| Formula | Symmetry | System | Theory | Remark | Result |
|---|---|---|---|---|---|
| Ti2NAs | No. 160 | neutral vacant Ti site (site 1 of 2), 28-atom host supercell | HISS | - | DOS near EF (about ±0.4 eV) 0.294 states/eV per atom |
| Rb6U2Mo4O21 | No. 2 | - | r2SCAN shifted to the HSE06 gap | - | photon energy hν at the 1 per micron onset of direct absorption 4.16 eV; calculated energy difference ΔE (absorption onset minus band gap) 0.02 eV; photon energy hν at the 10 per micron onset of direct absorption 4.16 eV; direct absorption coefficient at 589 nm 0.00 per μm; maximum theoretical PV efficiency for a 0.5-micrometer-thick absorber (direct absorption only) 0.0 % |
| TlSe-type In0.5Ga0.5Te | No. 140 | - | r2SCAN | doubtful: differences from other cells or methods may come from unequal k-meshes, smearings or other settings | frequency of the lowest Γ-point optical mode (negative values denote imaginary frequencies) -47.76 cm-1 |
| Yb5Pb3 | No. 193 | - | r2SCAN | - | Yb 5d partial density of states at the Fermi level per eV per Yb atom 0.34; Yb 4f partial density of states at the Fermi level per eV per Yb atom 3.03; Pb 6s partial density of states at the Fermi level per eV per Pb atom 0.007; Pb 6p partial density of states at the Fermi level per eV per Pb atom 0.51 |
| FeSn(BO3)2 | P-1 | - | r2SCAN+U | - | average self-force constant of Fe 148 N/m; average self-force constant of Sn 420 N/m; average self-force constant of B 618 N/m; average self-force constant of O 343 N/m |
| Rb2NiPt2O6 | No. 12 | - | HSE06 | - | calculated smallest direct band-gap energy Eg,dir 3.54 eV; calculated SOC-corrected band gap 3.51 eV |
| Sc3ZrN3 | No. 217 | neutral vacant N site | r2SCAN | - | change in total cell magnetization due to one vacancy 0.00 μB |
| K3Sm3NpS8 | No. 166 | - | r2SCAN+rVV10 | - | effective mass of conduction electrons within the a–b plane 2.9 m_0 |
| Hf2NbIrO8 | Cmm2 | - | r2SCAN | without LO-TO splitting | highest-frequency Γ mode without LO–TO splitting 790 cm-1 |
| C2H8INS | No. 14 | - | r2SCAN+rVV10 | - | CBM effective mass 0.88 m_0 |
| Nb3Si(PO4)6 | R3 | - | r2SCAN | has imaginary modes; may be too low, without LO-TO splitting | ω_max 1312 cm-1 |
| Ti3TaSn2C2 | No. 156 | - | r2SCAN | - | DOS at the Fermi level (SOC included) 0.46 per eV per atom |
| Ba3ZnO4 | No. 62 | - | r2SCANh | - | cell volume per atom 17.7 Å^3/atom |
| Pnma Ni3B(011)/Fd-3m C(100) interface, lattice match 2 | - | - | r2SCAN+rVV10 | this method failed a lab check: work of separation | interface separation energy 3.70 J/m^2 |
| NaCa2PuBr8 | P2/m | - | r2SCAN+U | - | on-site magnetic moment m_Pu 4.80 μB |
| Sc6RuIn2 | P-62m | - | r2SCAN | - | d ln M/d ln V -1.30; bulk modulus B 70.7 GPa |
| Sr2Bi2Se5 | No. 164 | - | r2SCAN+rVV10 | without LO-TO splitting | highest-frequency Γ mode without LO–TO splitting 195 cm-1 |
| RuIr2 | No. 164 | - | PET-OMAD-S (machine-learned potential) | - | bulk modulus B0 361 GPa |
| Zr3VMo2Ge4 | No. 38 | - | LDA | - | DOS near EF (about ±0.4 eV) 0.629 states/eV per atom |
| BaCa2VF8 | No. 10 | - | r2SCAN+U | - | minimum V–F interatomic distance 2.13 Å; minimum Ca–F interatomic distance 2.28 Å; minimum Ba–F interatomic distance 2.54 Å |
| TiVNi2Si4 | P4/mmm | - | HSE06 | - | DOS near EF (about ±0.2 eV) 0.340 states/eV per atom; spin polarization near the Fermi level -4.93 %; maximum spin magnetic moment on a single atom 1.228 μB |
| AlSb | Cm | (111) surface | r2SCAN+rVV10 | - | γ_surf 0.65 J/m^2 |
| SrAuBi2 | No. 63 | - | r2SCAN+rVV10 | - | Sr 4d partial density of states at the Fermi level per eV per Sr atom 0.21; Au 5d partial density of states at the Fermi level per eV per Au atom 0.067; Bi 6s partial density of states at the Fermi level per eV per Bi atom 0.033; Bi 6p partial density of states at the Fermi level per eV per Bi atom 0.36 |
| Ag5CuF8 | No. 82 | - | r2SCAN | - | energy above the convex hull 23 meV/atom; atomisation energy per atom 3.14 eV/atom; ρ_calc 6.85 g/cm3 |
| Sc6RuP2 | No. 157 | Zr substituting for Sc (11-fold site), 1 out of 18 | mBEEF | doubtful: it includes the strain energy of another functional's geometry | ΔE_sub -0.13 eV |
| K2LiAsO4 | No. 19 | - | PBEsol | - | shear modulus 12 GPa; E 31 GPa |
| K2Ag2MgCl6 | R-3m | - | r2SCAN+rVV10 | - | energy above the convex hull 125 meV/atom; atomisation energy per atom 3.20 eV/atom; ρ_calc 2.91 g/cm3 |
| RaCdSiS4 | Ama2 | - | r2SCAN+rVV10, for one domain at 0 K | - | unsigned longitudinal piezoelectric modulus d in the c direction 1.1 pC/N |
| NaTl2Rh3F12 | No. 166 | - | r2SCAN shifted to the HSE06 gap | - | photon energy hν at the 1 per micron onset of direct absorption 3.36 eV; calculated energy difference ΔE (absorption onset minus band gap) 0.13 eV; photon energy hν at the 10 per micron onset of direct absorption 4.01 eV; direct absorption coefficient at 589 nm 0.00 per μm; maximum theoretical PV efficiency for a 0.5-micrometer-thick absorber (direct absorption only) 1.7 % |
| magnesium heptaboride | No. 74 | - | r2SCAN + SOC | - | conductivity-to-relaxation-time ratio (undoped, a direction, 900 K) 0.00048 ×10¹⁸ per Ω m s; relaxation-time-normalized electrical conductivity of the undoped crystal parallel to the b axis at 900 K 0.00081 ×10¹⁸ per Ω m s; undoped electrical conductivity over relaxation time along the c axis at 900 K 0.00028 ×10¹⁸ per Ω m s |
| BaCuBi | No. 194 | p-type conduction | r2SCAN + SOC | The undoped crystal's own electrons and holes change the coefficient by 10 μV/K or more up to 10²⁰ per cm³ at 300 K, up to 10²⁰ at 600 K and up to 10²⁰ at 900 K, and the second set's often at heavier doping and lower temperature too. Those values, of which some even have their sign reversed, hang on the overlap, and on giving electrons and holes the same relaxation time. r2SCAN can close a real gap | Seebeck coefficient (1e+18 cm⁻³ doping, 300 K) -20 uV/K; Seebeck coefficient (1e+19 cm⁻³ doping, 300 K) -18 uV/K; Seebeck coefficient (1e+20 cm⁻³ doping, 300 K) 14 uV/K |
| In3Sb | No. 194 | - | r2SCAN+rVV10 | - | number of electrons in occupied 5s states per In atom 1.4; barycentre of the filled part of the In 5s band referenced to the Fermi energy -4.32 eV; number of electrons in occupied 5p states per In atom 1.6; barycentre of the filled part of the In 5p band referenced to the Fermi energy -4.11 eV; number of electrons in occupied 5s states per Sb atom 1.7; barycentre of the filled part of the Sb 5s band referenced to the Fermi energy -8.67 eV |